Simulation summary

crystal; symmetry; theory; remark; result
U₃Co₄Ge₇; I4/mmm, tetragonal; r2SCAN; -; net moment 1.50 μB/formula unit
RuSi₃₁; Cm, monoclinic; r2SCAN; -; total magnetic moment 0.00 μB per formula unit
tetragonal strontium disilicide; -; PBE; -; total magnetic moment per formula unit 0.00 μB
Ti₂O₂N; Pnma, orthorhombic; PBE; -; total spin moment per formula unit 0.00 μB
α-sodium iridate; -; optB88-vdW; -; total spin moment 1.00 μB/formula unit
LaRh; Cmcm, orthorhombic; r2SCAN; -; magnetic moment 0.00 μB/formula unit
Cu₃InFe₂S₆; C2, monoclinic; LDA; not the ground state; net moment 6.16 μB/formula unit
Zr₂PtC; Cmcm, orthorhombic; PBEsol; -; net moment per formula unit 0.00 μB
CrPdFe₄; F4̄3m, cubic; r2SCAN; -; magnetic moment 15.25 μB per formula unit
Heusler ScPd2Sn; Fm-3m; PBE; -; magnetic moment per formula unit 0.00 μB
CaAgCu₂Co₂Ge₂O₁₂; Pnnn, orthorhombic; r2SCAN; -; magnetic moment 1.0 μB/formula unit
YCu2; Imma; r2SCAN; -; net moment 0.00 μB/formula unit
Cs₃Ca₂US₆; C2/m, monoclinic; r2SCAN+rVV10; -; magnetic moment 1.00 μB per formula unit
CuSc₂Te₂F₄; Cmcm, orthorhombic; r2SCAN+rVV10; -; net magnetic moment 0.00 μB per formula unit
CoMnF6; R-3; PBE+U; -; total magnetization 6.0 μB per formula unit
Sr₄MnRe₃Si₄; I4̄2m, tetragonal; HSE06; not the ground state; magnetic moment 5.54 μB per formula unit
SrTl; Pm3̄m, cubic; LDA; -; net magnetic moment 0.00 μB per formula unit
YRhSe2S; Pnma; HSE06+D3; -; net moment 0.00 μB/formula unit
Np₂ClF₆; Immm, orthorhombic; r2SCAN+U; -; net moment 7.00 μB/formula unit
La₂CoNi₃Si₄; P4̄m2, tetragonal; r2SCAN; -; net moment 1.73 μB/formula unit
RbFe(CO₃)(SeO₃); R3, rhombohedral; r2SCAN+U+rVV10; -; magnetic moment 0.00 μB per formula unit
nickel(II) sulfide; Pm3̄m, cubic; r2SCAN; the magnetic order is undecided; total spin moment 0.2 μB per formula unit
Ba2PbO3; Cm; r2SCAN+rVV10; -; total spin moment 0.00 μB/formula unit
Cu₂FeRh₃O₇; R3m, rhombohedral; r2SCAN+U; the magnetic order is undecided; magnetic moment 0.00 μB per formula unit
BaFeCl5; C2/c; r2SCAN; -; total spin moment 0.00 μB/formula unit
AgIn₂; Fm3̄m, cubic; r2SCAN; -; total spin moment 0.00 μB per formula unit
Mn₃Ru₃In₂C₂; Pmmm, orthorhombic; PBE; not the ground state; net moment per formula unit 7.75 μB
SnVSe₄; Pc, monoclinic; PBE; another spin order may be lower; magnetic moment per formula unit 1.01 μB
Ni₉Pt₂Sb; P4/mmm, tetragonal; r2SCAN; the magnetic order is undecided; total spin moment 5.81 μB per formula unit
LaAsTe; Pnma, orthorhombic; r2SCAN; -; net moment per formula unit 0.00 μB
Rb2TcO4; I4/mmm; r2SCAN; -; total magnetic moment 0.00 μB per formula unit
CuMg₃O₄; Cmmm, orthorhombic; r2SCAN; -; total magnetic moment 0.00 μB/formula unit